First-principles data

- trigonal Al2InSi3C3N3 [P31m, No. 157]: r²SCAN unit cell volume 132.7 Å³, number of formula units Z 1, volume per atom 11.05 Å³
- In2Te [P-3m1]: r²SCAN volume of the conventional unit cell 93.46 Å³, number of atoms in the cell 3, volume per atom 31.15 Å³
- HfTiN2O [I4mm]: B3PW91 unit cell volume 155.8 Å³, number of atoms in the cell 10
- rhombohedral lead tin selenide Pb4SnSe5 [R-3m, No. 166]: r²SCAN conventional cell volume (hexagonal axes) 871.1 Å³, number of atoms in the cell 30, volume per atom 29.04 Å³
- cubic SrNaIn2 intermetallic [Fm-3m, No. 225]: r²SCAN cell volume 476.2 Å³, number of atoms in the cell 16, volume per atom 29.76 Å³
- tetragonal aluminum tin telluride Al2SnTe4 [P4/n, No. 85]: r2SCAN+rVV10 cell volume (14 atoms) 445.1 Å³
- monoclinic indium aluminum nitride In2Al3N5 [C2, No. 5]: GGA-PBEsol cell volume 244.5 Å³, number of formula units Z 2
- trigonal MnThGeO6 [P312, No. 149]: r²SCAN cell volume (Z = 1) 106.7 Å³
- monoclinic VSe2I2 [C2/m, No. 12]: r2SCAN+D4 unit cell volume (Z = 4) 600.0 Å³
- hexagonal lutetium manganese germanide LuMn6Ge6 [P6/mmm, No. 191]: r²SCAN unit cell volume 186.5 Å³, number of atoms in the cell 13
- monoclinic tungsten platinum selenide WPtSe4 [P2/m, No. 10]: r2SCAN+rVV10 unit-cell volume (6 atoms) 130.8 Å³, volume per atom 21.80 Å³
- orthorhombic Mg4Ag2InGaS8 [Amm2, No. 38]: PET-OMat-S (machine-learned potential) volume of the conventional unit cell 746.5 Å³, number of formula units Z 2
- tetragonal lanthanum nickel oxide La2NiO4 [P4_2/ncm, No. 138]: r2SCAN+U cell volume V 382.8 Å³, number of formula units Z 4
- rhombohedral BaRh2Cu intermetallic [R-3m, No. 166]: r2SCAN+D3(BJ) unit cell volume (hexagonal axes) 267.5 Å³, number of atoms in the cell 12
- cubic tantalum nickel silicide TaNiSi [F-43m, No. 216]: r²SCAN unit cell volume (12 atoms) 178.4 Å³
- monoclinic sodium lithium vanadium oxide NaLiVO2 [Pm, No. 6]: GGA-PBE volume of the unit cell (5 atoms) 62.52 Å³
- CNOF5 [Pm]: rev-vdW-DF2 unit cell volume 117.9 Å³, number of atoms in the cell 8, volume per atom 14.74 Å³
- cubic Ba4Zr3TeO12 [Im-3m, No. 229]: r²SCAN unit-cell volume (Z = 2) 606.8 Å³
- rhombohedral Rh2CoCuAl4 intermetallic [R-3m, No. 166]: HSE06 cell volume (hexagonal axes, Z = 3) 305.6 Å³, volume per atom 12.73 Å³
- Zr2Pt7Au [Amm2]: GGA-PBEsol conventional cell volume 958.2 Å³, number of atoms in the cell 60
- LuOF [P21/m]: HSE06 volume of the unit cell 81.06 Å³, number of formula units Z 2, volume per atom 13.51 Å³
- Na2BrI [R-3m]: LDA unit cell volume (hexagonal axes, 12 atoms) 329.5 Å³
- rhombohedral K4BeBi2 intermetallic [R-3m, No. 166]: r2SCAN+rVV10 unit cell volume (hexagonal axes, Z = 3) 870.9 Å³
- trigonal PtAg2 intermetallic [P-3m1, No. 164]: PET-MAD-S 1.6 (machine-learned potential) unit cell volume (Z = 1) 49.49 Å³